Simulation summary

MS2 predicts that rhombohedral Cs-Ga compound CsGa7 (R-3m) has a cell volume (hexagonal axes, 48 atoms) of 1103 Å³ and a volume per atom of 22.98 Å³.